Formula	Symmetry	Method	g(E_F) [per eV per atom]
CuNiPtS4	Imma, No. 74	DFT-r2SCAN	0.24
Hf3Rh4Si4	Immm, No. 71	DFT-r2SCAN	0.45
Mn4NiAl5	P4/mmm	DFT-r2SCAN	0.38
Ba2CaPdO6	Fm-3m, No. 225	DFT-r2SCAN	0.74
TiNi9Sn2	P4/mmm, No. 123	DFT-r2SCAN	0.39
Ti4HgCdN2	P-6m2, No. 187	DFT-r2SCAN	0.47
BaScPt2Al	I-4m2, No. 119	DFT-r2SCAN	0.69
NiV2Se4	C2/m	DFT-r2SCAN	0.079
Ag3Sn	Pm-3m	DFT-r2SCAN	0.29
Sr2Ag3ZnAl4	P-4m2, No. 115	DFT-r2SCAN	0.43
Ca6Tc2N6H	R-3, No. 148	DFT-r2SCAN	0.39
Hf2SnSb3	P-4m2, No. 115	DFT-r2SCAN	0.31
RhGeO4	Cmmm, No. 65	DFT-r2SCAN	0.13
Mg3Co2P2	Cmcm	DFT-r2SCAN	0.31
Zr3Rh3Zn2	P6_3/mcm, No. 193	DFT-r2SCAN	0.69
NaLa2PtO6	P21/c	DFT-r2SCAN	0.31
LaMg9Pd3	C2/m, No. 12	DFT-r2SCAN	0.49
RbSn4S8	C2/m, No. 12	r2SCAN+rVV10	0.23
CoNi2Rh	I4/mmm, No. 139	DFT-r2SCAN	0.74
W17O47	P2/m	r2SCAN+U	0.063
Sr4Pt	Cmce, No. 64	r2SCAN+rVV10	0.64
Hf4Se5S	C2/m	DFT-r2SCAN	0.21
Zr2Pt2Zn15	R-3m	DFT-r2SCAN	0.30
Mg2SnBi	P4/mmm, No. 123	r2SCAN+rVV10	0.40
Ra2MgRuO6	Fm-3m, No. 225	DFT-r2SCAN	0.48
Sr2LaIrO6	R-3, No. 148	DFT-r2SCAN	0.17
Rh4Zn3Ge	P4/mmm, No. 123	DFT-r2SCAN	0.28
CuMg14FeO16	Pmmm	r2SCAN+U	0.10
YMg9Pd3	C2/m, No. 12	DFT-r2SCAN	0.47
ThBeSn	P6_3/mmc, No. 194	DFT-r2SCAN	0.19
CaPdSi	P2_1/c, No. 14	DFT-r2SCAN	0.37
RuRh2Pt6	C2/m, No. 12	DFT-r2SCAN	1.45